{"compound": "Sr2AuP", "space_group": "Fm-3m", "method": "r2SCAN shifted to the HSE06 gap + SOC", "refractive index in the long-wavelength limit": 4.27, "high-frequency relative permittivity": 18.2, "refractive index at 589 nm": 3.20, "energy at which direct absorption first reaches 1 per micrometre [eV]": 0.92, "calculated absorption onset relative to the band gap [eV]": 0.08, "energy at which direct absorption first reaches 10 per micrometre [eV]": 1.21}
{"compound": "KLiTiO3", "space_group": "Cmcm", "method": "r2SCAN shifted to the HSE06 gap", "refractive index in the long-wavelength limit": 1.85, "high-frequency relative permittivity": 3.42, "refractive index at 589 nm": 1.88, "long-wavelength Δn": 0.088, "birefringence at a wavelength of 589 nm": 0.093, "Abbe number (νd)": 36}
{"compound": "TlCeMgBr6", "space_group": "P-31c", "method": "r2SCAN+U shifted to the HSE06 gap", "refractive index in the long-wavelength limit": 1.74, "high-frequency relative permittivity": 3.01, "refractive index at 589 nm": 1.76, "long-wavelength Δn": 0.016, "birefringence at a wavelength of 589 nm": 0.017, "Abbe number (νd)": 41}
{"compound": "NaBeInBr4", "space_group": "P2_1/m", "method": "r2SCAN+rVV10 shifted to the HSE06 gap", "refractive index in the long-wavelength limit": 1.96, "high-frequency relative permittivity": 3.85, "refractive index at 589 nm": 2.03, "long-wavelength Δn": 0.062, "birefringence at a wavelength of 589 nm": 0.071, "Abbe number (νd)": 20}
{"compound": "Rb2Nd2ZrSe6", "space_group": "C2/m", "method": "r2SCAN+rVV10 shifted to the HSE06 gap", "refractive index in the long-wavelength limit": 2.38, "high-frequency relative permittivity": 5.66, "refractive index at 589 nm": 2.63, "long-wavelength Δn": 0.220, "birefringence at a wavelength of 589 nm": 0.358, "energy at which direct absorption first reaches 1 per micrometre [eV]": 2.88}
{"compound": "YVO4 (yttrium vanadate)", "space_group": "P4/nbm", "method": "r2SCAN shifted to the HSE06 gap", "refractive index in the long-wavelength limit": 2.20, "high-frequency relative permittivity": 4.83, "refractive index at 589 nm": 2.27, "long-wavelength Δn": 0.148, "birefringence at a wavelength of 589 nm": 0.163, "Abbe number (νd)": 23, "experimental value": "YVO4 (tetragonal, I41/amd): size of the birefringence = 0.23 (single crystal, at 589 nm); YVO4 (zircon type, I41/amd): refractive index = 1.98 (at 589 nm, synthetic)"}
{"compound": "TlFeSbF6", "space_group": "P1", "method": "r2SCAN+U shifted to the HSE06 gap", "refractive index in the long-wavelength limit": 1.71, "high-frequency relative permittivity": 2.92, "refractive index at 589 nm": 1.74, "long-wavelength Δn": 0.062, "birefringence at a wavelength of 589 nm": 0.068, "Abbe number (νd)": 29}
{"compound": "BaSrVS4", "space_group": "P2_1/m", "method": "r2SCAN+rVV10 shifted to the HSE06 gap", "refractive index in the long-wavelength limit": 2.57, "high-frequency relative permittivity": 6.60, "refractive index at 589 nm": 2.15, "long-wavelength Δn": 0.372, "birefringence at a wavelength of 589 nm": 0.610, "energy at which direct absorption first reaches 1 per micrometre [eV]": 1.45}
{"compound": "Rb8Bi2Se", "space_group": "Immm", "method": "r2SCAN shifted to the HSE06 gap + SOC", "refractive index in the long-wavelength limit": 2.71, "high-frequency relative permittivity": 7.36, "refractive index at 589 nm": 2.66, "long-wavelength Δn": 0.080, "birefringence at a wavelength of 589 nm": 0.376, "energy at which direct absorption first reaches 1 per micrometre [eV]": 0.55}
{"compound": "K2Bi(IO3)5", "space_group": "Aem2", "method": "r2SCAN shifted to the HSE06 gap", "refractive index in the long-wavelength limit": 1.98, "high-frequency relative permittivity": 3.92, "refractive index at 589 nm": 2.04, "long-wavelength Δn": 0.036, "birefringence at a wavelength of 589 nm": 0.041, "Abbe number (νd)": 23}
{"compound": "K3ErBi2Te6", "space_group": "C2/m", "method": "r2SCAN+rVV10 shifted to the HSE06 gap", "refractive index in the long-wavelength limit": 3.02, "high-frequency relative permittivity": 9.12, "refractive index at 589 nm": 3.75, "long-wavelength Δn": 0.363, "birefringence at a wavelength of 589 nm": 0.846, "energy at which direct absorption first reaches 1 per micrometre [eV]": 2.46}
{"compound": "KMnPuSe3", "space_group": "Cmcm", "method": "r2SCAN+rVV10 shifted to the HSE06 gap", "refractive index in the long-wavelength limit": 2.25, "high-frequency relative permittivity": 5.08, "refractive index at 589 nm": 2.38, "long-wavelength Δn": 0.216, "birefringence at a wavelength of 589 nm": 0.306, "energy at which direct absorption first reaches 1 per micrometre [eV]": 2.57}
{"compound": "AgInTeS", "space_group": "I2_12_12_1", "method": "r2SCAN+rVV10 shifted to the HSE06 gap", "refractive index in the long-wavelength limit": 2.78, "high-frequency relative permittivity": 7.70, "refractive index at 589 nm": 3.05, "long-wavelength Δn": 0.020, "birefringence at a wavelength of 589 nm": 0.095, "energy at which direct absorption first reaches 1 per micrometre [eV]": 1.24}
{"compound": "NaSrCrH6", "space_group": "F-43m", "method": "r2SCAN shifted to the HSE06 gap", "refractive index in the long-wavelength limit": 1.79, "high-frequency relative permittivity": 3.20, "refractive index at 589 nm": 1.83, "Abbe number (νd)": 31, "energy at which direct absorption first reaches 1 per micrometre [eV]": 5.24, "calculated absorption onset relative to the band gap [eV]": 0.42}
{"compound": "Na2Ti(BO3)2", "space_group": "C2/m", "method": "r2SCAN shifted to the HSE06 gap", "refractive index in the long-wavelength limit": 1.84, "high-frequency relative permittivity": 3.39, "refractive index at 589 nm": 1.89, "long-wavelength Δn": 0.171, "birefringence at a wavelength of 589 nm": 0.195, "Abbe number (νd)": 24}
{"compound": "Na4BeAlSi4O12Cl", "space_group": "I-4", "method": "r2SCAN shifted to the HSE06 gap", "refractive index in the long-wavelength limit": 1.49, "high-frequency relative permittivity": 2.22, "refractive index at 589 nm": 1.50, "long-wavelength Δn": 0.011, "birefringence at a wavelength of 589 nm": 0.012, "Abbe number (νd)": 71, "experimental value": "refractive index = 1.5 (tugtupite, at 589 nm, mean index), size of the birefringence = 0.006 (tugtupite, natural mineral)"}
{"compound": "RbMgNpBr6", "space_group": "P-31c", "method": "r2SCAN+rVV10 shifted to the HSE06 gap", "refractive index in the long-wavelength limit": 1.70, "high-frequency relative permittivity": 2.89, "refractive index at 589 nm": 1.73, "long-wavelength Δn": 0.036, "birefringence at a wavelength of 589 nm": 0.042, "Abbe number (νd)": 38}
{"compound": "SrIrTeO6", "space_group": "P312", "method": "r2SCAN shifted to the HSE06 gap", "refractive index in the long-wavelength limit": 2.16, "high-frequency relative permittivity": 4.67, "refractive index at 589 nm": 2.02, "long-wavelength Δn": 0.388, "birefringence at a wavelength of 589 nm": 0.431, "energy at which direct absorption first reaches 1 per micrometre [eV]": 1.79}
{"compound": "BaZnMnTe3", "space_group": "Cmcm", "method": "r2SCAN+rVV10 shifted to the HSE06 gap", "refractive index in the long-wavelength limit": 2.80, "high-frequency relative permittivity": 7.84, "refractive index at 589 nm": 3.13, "long-wavelength Δn": 0.110, "birefringence at a wavelength of 589 nm": 0.185, "energy at which direct absorption first reaches 1 per micrometre [eV]": 2.33}
{"compound": "ScIn2CrO6", "space_group": "R3", "method": "r2SCAN+U shifted to the HSE06 gap", "refractive index in the long-wavelength limit": 2.05, "high-frequency relative permittivity": 4.21, "refractive index at 589 nm": 2.10, "long-wavelength Δn": 0.045, "birefringence at a wavelength of 589 nm": 0.049, "Abbe number (νd)": 31}
{"compound": "La3MgAlS7", "space_group": "P63", "method": "r2SCAN shifted to the HSE06 gap", "refractive index in the long-wavelength limit": 2.41, "high-frequency relative permittivity": 5.81, "refractive index at 589 nm": 2.53, "long-wavelength Δn": 0.038, "birefringence at a wavelength of 589 nm": 0.042, "Abbe number (νd)": 16}
{"compound": "C15H22O3", "space_group": "P1", "method": "r2SCAN+rVV10 shifted to the HSE06 gap", "refractive index in the long-wavelength limit": 1.67, "high-frequency relative permittivity": 2.78, "refractive index at 589 nm": 1.70, "long-wavelength Δn": 0.190, "birefringence at a wavelength of 589 nm": 0.215, "Abbe number (νd)": 31}
{"compound": "CsAgZrSeS2", "space_group": "P2_1/m", "method": "r2SCAN+rVV10 shifted to the HSE06 gap", "refractive index in the long-wavelength limit": 2.55, "high-frequency relative permittivity": 6.51, "refractive index at 589 nm": 2.90, "long-wavelength Δn": 0.295, "birefringence at a wavelength of 589 nm": 0.498, "energy at which direct absorption first reaches 1 per micrometre [eV]": 2.05}
{"compound": "SrTc2O8", "space_group": "R-3", "method": "r2SCAN shifted to the HSE06 gap", "refractive index in the long-wavelength limit": 2.00, "high-frequency relative permittivity": 4.01, "refractive index at 589 nm": 2.07, "long-wavelength Δn": 0.028, "birefringence at a wavelength of 589 nm": 0.034, "Abbe number (νd)": 20}